| formula | space group | system | functional | result |
|---|---|---|---|---|
| 1L-Mo0.5W0.5Te2/1L-WSTe | - | - | r2SCAN+rVV10 | binding energy between the layers 17.7 meV/Å^2; interfacial distance 3.97 Å; interface dipole potential step 0.0575 eV |
| trigonal GaAl2P3 | P3m1, no. 156 | temperature: 300 | r2SCAN+rVV10 | κph ∥ c (300 K, BTE, r2SCAN) 37.64 W/m-K; κL enhancement of the isotopically pure crystal over natural abundance at 300 K in r2SCAN with van der Waals interactions 2.35 % |